DFT results

Zn₂NiCo₂Se₅ [C222₁] | r²SCAN | magnetic moment per formula unit: 0.00 μB
Lu₂MnS₄ [Fd3̄m] | r²SCAN | magnetic moment per formula unit: 0.00 μB
KBiF₆ [R3̄] | GGA-PBE | magnetic moment per formula unit: 0.00 μB
Fe₈Zn₅B₄ [Cmmm] | GGA-PBE (remark: another spin order may be lower) | magnetic moment per formula unit: 8.62 μB
AgBiSnS3 [Pmc21] | r²SCAN | magnetic moment per formula unit: 0.00 μB
TlCoCl3 [P63/mmc] | r²SCAN (remark: other calculations of this phase find no net moment) | magnetic moment per formula unit: 3.0 μB
Ga4Si2As2TeSe3 [P3m1] | optB88-vdW | magnetic moment per formula unit: 0.00 μB
TiVO₄ [I4̄m2] | HSE | magnetic moment per formula unit: 1.00 μB
Fe2Al3 [P-3m1] | HISS | magnetic moment per formula unit: 0.00 μB
MoCl₃ [P3̄1c] | r²SCAN+U+rVV10 | magnetic moment per formula unit: 0.00 μB
TiNiGe₂ [P4/nmm] | r²SCAN | magnetic moment per formula unit: 0.57 μB
VPO₅ [P6₃/m] | r²SCAN | magnetic moment per formula unit: 0.00 μB
CaTl2Bi [P4/mmm] | r²SCAN+rVV10 | magnetic moment per formula unit: 0.00 μB
Ho₂Al [Pnma] | r²SCAN (remark: 4f moments left out) | magnetic moment per formula unit: 0.00 μB
NaFe₂O₄ [Cm] | r²SCAN | magnetic moment per formula unit: 0.00 μB
Sb4TeSe5 [R-3m] | r²SCAN+rVV10 | magnetic moment per formula unit: 0.00 μB